{"compound": "Ga1 In1 P1 Sb1", "space_group": "R3m", "method": "GGA-PBE", "volume per atom [Å3/atom]": 28.2}
{"compound": "Ba1 Gd2 O8 Th2", "space_group": "R-3m", "method": "r²SCAN", "magnetic moment per atom [μ_B/atom]": 0.00}
{"compound": "wurtzite cadmium(II) selenide", "space_group": "P63mc", "method": "HSE03", "computed lowest direct bandgap [eV]": 1.316, "measured": "band gap = 1.74 eV (hexagonal)"}
{"compound": "KBa2Hf2SbO9", "space_group": "P-3m1", "method": "DD-r2SCANH with spin-orbit coupling", "computed energy gap [eV]": 6.67}
{"compound": "CuMnO2(OH)2", "space_group": "Pm", "method": "r2SCAN+rVV10", "E_form [eV/atom]": -1.39}
{"compound": "FeScRu2O8", "space_group": "P2/c", "method": "r2SCAN+U", "maximum local moment m_max [Bohr magnetons]": 3.89, "saturation magnetisation μ_0M_s [T]": 0.00}
{"compound": "Mo1 S6 Sn1 Ta2", "space_group": "P6322", "system": "start: r²SCAN", "method": "G₀W₀@r2SCAN", "minimum direct band gap Eg (G0W0 on r2SCAN) [eV]": 1.04, "G₀W₀/r²SCAN gap difference Eg(direct) − Eg(fundamental) [eV]": 0.11}
{"compound": "Hg2ZnTe3", "space_group": "C2", "system": "+2% biaxial strain in the (100) plane", "method": "r²SCAN", "elastic strain energy [meV atom⁻¹]": 1.908, "average in-plane stress (tensile positive) [GPa]": 0.480}